DFT results

RbAg3TeSe [P3m1] was studied in DFT (PBEsol), where its volume of the conventional unit cell equals 192.6 Å³ and its number of atoms in the cell equals 6.